First-principles data

NbAu3Zn2 (P4/mmm, No. 123) by DFT-r2SCAN → unit cell volume 97.66 Å³, number of atoms in the cell 6
YMo2N3 (Cmmm) by DFT-r2SCAN → unit cell volume 152.2 Å³, number of atoms in the cell 12
ScVMnCo (P4mm, No. 99) by PET-OMat-S (machine-learned potential) → unit cell volume (4 atoms) 54.18 Å³
InAl2PSb2 (Imm2, No. 44) by r2SCAN+SOC → unit cell volume (12 atoms) 334.9 Å³
InAs (Pa-3) by GFN1-xTB (tight binding) → unit cell volume (16 atoms) 384.5 Å³
GdPd2P2 (I4/mmm, No. 139) by DFT-PBEsol → unit cell volume 161.9 Å³, number of atoms in the cell 10
ScPb2SbS6 (Fm-3m) by DFT-PBEsol → unit cell volume (Z = 4) 930.9 Å³
SrCaAg2As2 (P-3m1, No. 164) by DFT-PBEsol → unit cell volume 136.7 Å³, number of atoms in the cell 6
SrPdO3 (P63/mmc, No. 194) by SevenNet-0 (machine-learned potential) → unit cell volume 137.6 Å³, number of atoms in the cell 10
Rb2Hg3S4 (Ibam) by r2SCAN+rVV10 → unit cell volume 981.4 Å³, number of formula units Z 4
AuCu3-type ScGa3 by PET-OMat-S (machine-learned potential) → unit cell volume (Z = 1) 70.12 Å³, volume per atom 17.53 Å³
Ba2Zr2Pt3O8 (I4/mmm) by PET-OMat-S (machine-learned potential) → unit cell volume (30 atoms) 486.6 Å³, volume per atom 16.22 Å³
Ho2Hf2O7 (Fd-3m) by DFT-r2SCAN → unit cell volume 1129 Å³, number of formula units Z 8, volume per atom 12.83 Å³
Ni3Cu3Sn2 (R-3m) by DFT-PBE → unit cell volume (hexagonal axes, Z = 3) 329.5 Å³
RaSeS (C2/m) by r2SCAN+rVV10 → unit cell volume (Z = 4) 382.0 Å³
CaZrP2O8 (C2/m) by r2SCAN+rVV10 → unit cell volume 309.6 Å³, number of formula units Z 2
C9H8OS (P212121) by r2SCAN+rVV10 → unit cell volume (76 atoms) 794.2 Å³
V4Ru4Ir5 (I4/m) by CHGNet 0.3.0 (machine-learned potential) (remark: doubtful: it relaxed to a cell whose proportions differ from the given one's by over 8%) → unit cell volume (Z = 2) 364.5 Å³
Ga5AlSb6 (P31m, No. 157) by DFT (LDA) → unit cell volume 334.3 Å³, number of atoms in the cell 12
AlB5As6 (Amm2, No. 38) by PBE+D3(BJ) → unit cell volume 443.5 Å³, number of formula units Z 2
FeCoS2 (P-4m2, No. 115) by rVV10 → unit cell volume (4 atoms) 64.83 Å³, volume per atom 16.21 Å³
Cd2Sn2PAs3 (C2) by DFT-r2SCAN → unit cell volume (16 atoms) 441.7 Å³, volume per atom 27.61 Å³
Rb3Nd2Ag3O6 (R-3, No. 148) by DFT-r2SCAN → unit cell volume (hexagonal axes, Z = 3) 902.6 Å³
SrCuMn2Se4 (Cmcm, No. 63) by DFT-r2SCAN → unit cell volume (Z = 4) 697.3 Å³
YCu18Sc17O36 (P-3m1, No. 164) by r2SCANh → unit cell volume (Z = 1) 922.3 Å³
TeO2 (Fdd2, No. 43) by DFT-r2SCAN → unit cell volume 380.2 Å³, number of formula units Z 8
Hg8Cd15PtSe16S8 (P1, No. 1) by r2SCAN+rVV10 → unit cell volume (Z = 1) 1302 Å³
BaSrBi5Sb (P4/mmm, No. 123) by MACE-MPA-0 (machine-learned potential) → unit cell volume 265.8 Å³, number of formula units Z 1
(NH4)4NbW4O15 (P-4) by DFT-r2SCAN → unit cell volume 306.4 Å³, number of atoms in the cell 40
Ga6Al2P5Sb3 (R3m, No. 160) by DFT-r2SCAN → unit cell volume (hexagonal axes, 48 atoms) 1127 Å³, volume per atom 23.48 Å³
Cs3Li3As2 (R-3m, No. 166) by SCAN+rVV10 → unit cell volume (hexagonal axes) 799.5 Å³, number of formula units Z 3
HfReSi (P-62m) by DFT (LDA) → unit cell volume (9 atoms) 137.2 Å³